First-principles data

1. rock-salt SnTe, n-type carriers: r2SCAN with spin–orbit coupling (remark: The undoped crystal's own electrons and holes change the coefficient by 10 μV/K or more up to 10¹⁸ per cm³ at 300 K, up to 10¹⁹ at 600 K and up to 10²⁰ at 900 K, and the second set's often at heavier doping and lower temperature too. Those values, of which some even have their sign reversed, hang on the gap, and on giving electrons and holes the same relaxation time. r2SCAN usually makes a gap too narrow. HSE06 gives these bands a gap of 0.06 eV) Seebeck coefficient at 300 K (doping 1e+18 per cm³) -181 μV/K, Seebeck coefficient at 300 K (doping 1e+19 per cm³) -299 μV/K, Seebeck coefficient at 300 K (doping 1e+20 per cm³) -129 μV/K, Seebeck coefficient at 300 K (doping 1e+21 per cm³) -62 μV/K
2. monoclinic Bi10 O24 Se3 (space group C2), n-type carriers: r2SCAN with spin–orbit coupling Seebeck coefficient at 300 K (doping 1e+18 per cm³) -527 μV/K, Seebeck coefficient at 300 K (doping 1e+19 per cm³) -330 μV/K, Seebeck coefficient at 300 K (doping 1e+20 per cm³) -145 μV/K, Seebeck coefficient at 300 K (doping 1e+21 per cm³) -14 μV/K
3. triclinic Br10 Pd1 Y6 (space group P-1), mobile holes (h⁺): r2SCAN with spin–orbit coupling (remark: The undoped crystal's own electrons and holes change the coefficient by 10 μV/K or more up to 10¹⁹ per cm³ at 600 K and up to 10²⁰ at 900 K, and the second set's often at heavier doping and lower temperature too. Those values, of which some even have their sign reversed, hang on the gap, and on giving electrons and holes the same relaxation time. r2SCAN usually makes a gap too narrow. HSE06 gives these bands a gap of 0.72 eV) Seebeck coefficient at 300 K (doping 1e+18 per cm³) 569 μV/K, Seebeck coefficient at 300 K (doping 1e+19 per cm³) 372 μV/K, Seebeck coefficient at 300 K (doping 1e+20 per cm³) 187 μV/K, Seebeck coefficient at 300 K (doping 1e+21 per cm³) 43 μV/K
4. hexagonal N7 Sc1 Si4 Sr1 (space group P6_3mc), mobile holes (h⁺): HSE06 with spin–orbit coupling Seebeck coefficient at 300 K (doping 1e+18 per cm³) 694 μV/K, Seebeck coefficient at 300 K (doping 1e+19 per cm³) 496 μV/K, Seebeck coefficient at 300 K (doping 1e+20 per cm³) 299 μV/K, Seebeck coefficient at 300 K (doping 1e+21 per cm³) 108 μV/K
5. rhombohedral Pb1 Sn1 Te2 (space group R-3m), n-type carriers: r2SCAN with spin–orbit coupling (remark: The undoped crystal's own electrons and holes change the coefficient by 10 μV/K or more up to 10¹⁸ per cm³ at 300 K, up to 10¹⁹ at 600 K and up to 10²⁰ at 900 K, and the second set's often at heavier doping and lower temperature too. Those values, of which some even have their sign reversed, hang on the gap, and on giving electrons and holes the same relaxation time. r2SCAN usually makes a gap too narrow. HSE06 gives these bands a gap of 0.06 eV) Seebeck coefficient at 300 K (doping 1e+18 per cm³) -141 μV/K, Seebeck coefficient at 300 K (doping 1e+19 per cm³) -105 μV/K, Seebeck coefficient at 300 K (doping 1e+20 per cm³) -63 μV/K
6. trigonal Ba3 Mg1 O8 Si2 (space group P-3), mobile holes (h⁺): r2SCAN with spin–orbit coupling (remark: The holes are so heavy that they may hop rather than move in bands, which the calculation assumes) Seebeck coefficient at 300 K (doping 1e+18 per cm³) 717 μV/K, Seebeck coefficient at 300 K (doping 1e+19 per cm³) 518 μV/K, Seebeck coefficient at 300 K (doping 1e+20 per cm³) 320 μV/K, Seebeck coefficient at 300 K (doping 1e+21 per cm³) 130 μV/K
7. type-II clathrate Ge, mobile holes (h⁺): r2SCAN with spin–orbit coupling (remark: The undoped crystal's own electrons and holes change the coefficient by 10 μV/K or more up to 10¹⁸ per cm³ at 900 K, and the second set's often at heavier doping and lower temperature too. Those values hang on the gap, and on giving electrons and holes the same relaxation time. r2SCAN usually makes a gap too narrow. In the DFT code and without spin-orbit coupling, HSE06 gives these bands a gap of 1.43 eV) Seebeck coefficient at 300 K (doping 1e+18 per cm³) 551 μV/K, Seebeck coefficient at 300 K (doping 1e+19 per cm³) 354 μV/K, Seebeck coefficient at 300 K (doping 1e+20 per cm³) 174 μV/K, Seebeck coefficient at 300 K (doping 1e+21 per cm³) 71 μV/K
8. orthorhombic Na2 O7 Te1 U1 (space group Ama2), n-type carriers: r2SCAN with spin–orbit coupling (remark: The electrons are so heavy that they may hop rather than move in bands, which the calculation assumes) Seebeck coefficient at 300 K (doping 1e+18 per cm³) -763 μV/K, Seebeck coefficient at 300 K (doping 1e+19 per cm³) -565 μV/K, Seebeck coefficient at 300 K (doping 1e+20 per cm³) -366 μV/K, Seebeck coefficient at 300 K (doping 1e+21 per cm³) -165 μV/K
9. rhombohedral Ba2 Bi1 Lu1 O6 (space group R-3), n-type carriers: r2SCAN with spin–orbit coupling Seebeck coefficient at 300 K (doping 1e+18 per cm³) -366 μV/K, Seebeck coefficient at 300 K (doping 1e+19 per cm³) -180 μV/K, Seebeck coefficient at 300 K (doping 1e+20 per cm³) -63 μV/K, Seebeck coefficient at 300 K (doping 1e+21 per cm³) -37 μV/K
10. tetragonal Cs3 H5 Zn1 (space group I4/mcm), n-type carriers: HSE06 with spin–orbit coupling Seebeck coefficient at 300 K (doping 1e+18 per cm³) -575 μV/K, Seebeck coefficient at 300 K (doping 1e+19 per cm³) -377 μV/K, Seebeck coefficient at 300 K (doping 1e+20 per cm³) -182 μV/K, Seebeck coefficient at 300 K (doping 1e+21 per cm³) -52 μV/K
11. orthorhombic Pb1 S1 (space group Cmcm), n-type carriers: HSE06 with spin–orbit coupling Seebeck coefficient at 300 K (doping 1e+18 per cm³) -420 μV/K, Seebeck coefficient at 300 K (doping 1e+19 per cm³) -252 μV/K, Seebeck coefficient at 300 K (doping 1e+20 per cm³) -145 μV/K, Seebeck coefficient at 300 K (doping 1e+21 per cm³) -46 μV/K
12. TaIrSi (space group Pnma), holes: HSE06 with spin–orbit coupling Seebeck coefficient at 300 K (doping 1e+18 per cm³) -3 μV/K, Seebeck coefficient at 300 K (doping 1e+19 per cm³) -3 μV/K, Seebeck coefficient at 300 K (doping 1e+20 per cm³) -3 μV/K, Seebeck coefficient at 300 K (doping 1e+21 per cm³) 1 μV/K
13. rhombohedral As2 Ru3 Ti2 (space group R3m), n-type carriers: HSE06 with spin–orbit coupling Seebeck coefficient at 300 K (doping 1e+18 per cm³) -474 μV/K, Seebeck coefficient at 300 K (doping 1e+19 per cm³) -282 μV/K, Seebeck coefficient at 300 K (doping 1e+20 per cm³) -146 μV/K, Seebeck coefficient at 300 K (doping 1e+21 per cm³) -57 μV/K
14. monoclinic Br4 Nb1 O1 Tl1 (space group C2), n-type carriers: r2SCAN with spin–orbit coupling (remark: The undoped crystal's own electrons and holes change the coefficient by 10 μV/K or more up to 10¹⁸ per cm³ at 900 K, and the second set's often at heavier doping and lower temperature too. Those values hang on the gap, and on giving electrons and holes the same relaxation time. r2SCAN usually makes a gap too narrow. HSE06 gives these bands a gap of 1.71 eV) Seebeck coefficient at 300 K (doping 1e+18 per cm³) -586 μV/K, Seebeck coefficient at 300 K (doping 1e+19 per cm³) -388 μV/K, Seebeck coefficient at 300 K (doping 1e+20 per cm³) -190 μV/K, Seebeck coefficient at 300 K (doping 1e+21 per cm³) -32 μV/K
15. M-type LuTaO4 (space group C2/c), electrons: HSE06 with spin–orbit coupling Seebeck coefficient at 300 K (doping 1e+18 per cm³) -637 μV/K, Seebeck coefficient at 300 K (doping 1e+19 per cm³) -440 μV/K, Seebeck coefficient at 300 K (doping 1e+20 per cm³) -252 μV/K, Seebeck coefficient at 300 K (doping 1e+21 per cm³) -94 μV/K
16. monoclinic Ge1 O4 Pd1 (space group C2/m), n-type carriers: r2SCAN with spin–orbit coupling Seebeck coefficient at 300 K (doping 1e+18 per cm³) -618 μV/K, Seebeck coefficient at 300 K (doping 1e+19 per cm³) -420 μV/K, Seebeck coefficient at 300 K (doping 1e+20 per cm³) -224 μV/K, Seebeck coefficient at 300 K (doping 1e+21 per cm³) -74 μV/K
17. monoclinic Ag2 Ba1 F8 Ti1 (space group P2/m), mobile holes (h⁺): r2SCAN with spin–orbit coupling (remark: The holes are so heavy that they may hop rather than move in bands, which the calculation assumes) Seebeck coefficient at 300 K (doping 1e+18 per cm³) 773 μV/K, Seebeck coefficient at 300 K (doping 1e+19 per cm³) 574 μV/K, Seebeck coefficient at 300 K (doping 1e+20 per cm³) 376 μV/K, Seebeck coefficient at 300 K (doping 1e+21 per cm³) 173 μV/K
18. tetragonal Mo1 O8 Ti1 Y2 (space group I-4), n-type carriers: HSE06 with spin–orbit coupling Seebeck coefficient at 300 K (doping 1e+18 per cm³) -689 μV/K, Seebeck coefficient at 300 K (doping 1e+19 per cm³) -490 μV/K, Seebeck coefficient at 300 K (doping 1e+20 per cm³) -293 μV/K, Seebeck coefficient at 300 K (doping 1e+21 per cm³) -109 μV/K
19. Ba3CaSn2O6 (space group P-3m1), electrons: r2SCAN with spin–orbit coupling Seebeck coefficient at 300 K (doping 1e+18 per cm³) -505 μV/K, Seebeck coefficient at 300 K (doping 1e+19 per cm³) -310 μV/K, Seebeck coefficient at 300 K (doping 1e+20 per cm³) -144 μV/K, Seebeck coefficient at 300 K (doping 1e+21 per cm³) -67 μV/K
20. rhombohedral La6 O12 W1 (space group R-3), n-type carriers: r2SCAN with spin–orbit coupling (remark: The electrons are so heavy that they may hop rather than move in bands, which the calculation assumes) Seebeck coefficient at 300 K (doping 1e+18 per cm³) -757 μV/K, Seebeck coefficient at 300 K (doping 1e+19 per cm³) -558 μV/K, Seebeck coefficient at 300 K (doping 1e+20 per cm³) -359 μV/K, Seebeck coefficient at 300 K (doping 1e+21 per cm³) -151 μV/K
21. AlSb (space group P42/mnm), electrons: HSE06 with spin–orbit coupling Seebeck coefficient at 300 K (doping 1e+18 per cm³) -370 μV/K, Seebeck coefficient at 300 K (doping 1e+19 per cm³) -183 μV/K, Seebeck coefficient at 300 K (doping 1e+20 per cm³) -68 μV/K, Seebeck coefficient at 300 K (doping 1e+21 per cm³) -40 μV/K
22. K2SbF5 (space group Cmcm), electrons: r2SCAN with spin–orbit coupling Seebeck coefficient at 300 K (doping 1e+18 per cm³) -570 μV/K, Seebeck coefficient at 300 K (doping 1e+19 per cm³) -372 μV/K, Seebeck coefficient at 300 K (doping 1e+20 per cm³) -185 μV/K, Seebeck coefficient at 300 K (doping 1e+21 per cm³) -67 μV/K
23. cubic ordered In0.25Al0.75As (space group P-43m), mobile holes (h⁺): HSE06 with spin–orbit coupling Seebeck coefficient at 300 K (doping 1e+18 per cm³) 501 μV/K, Seebeck coefficient at 300 K (doping 1e+19 per cm³) 306 μV/K, Seebeck coefficient at 300 K (doping 1e+20 per cm³) 136 μV/K, Seebeck coefficient at 300 K (doping 1e+21 per cm³) 48 μV/K
24. tetragonal Au1 Li3 O3 (space group P4_2/mnm), n-type carriers: HSE06 with spin–orbit coupling Seebeck coefficient at 300 K (doping 1e+18 per cm³) -625 μV/K, Seebeck coefficient at 300 K (doping 1e+19 per cm³) -428 μV/K, Seebeck coefficient at 300 K (doping 1e+20 per cm³) -236 μV/K, Seebeck coefficient at 300 K (doping 1e+21 per cm³) -86 μV/K